Computed values

When a film, in (010) orientation, of SnBa₃Cl₂ (thickness t ≈ 10 Å (ordered-cell indices)) is calculated with r²SCAN, the density of states N(E) averaged over approximately E_F ± 0.2 eV is 0.277 states/eV per atom.